## Rb2MgCl4 in I4/mmm, start: HSE06
G0W0 from HSE06 (with r2SCAN's spin-orbit coupling added) results
least direct gap by G0W0 from HSE06 with spin-orbit coupling: 8.50 eV
excess of the least direct gap over the band gap by G0W0 from HSE06 with spin-orbit coupling: 0.21 eV